Simulation summary

AlZnAsTe (R3m); HSE06+D3; cell volume V (hexagonal axes) 295.2 Å³; number of formula units Z 3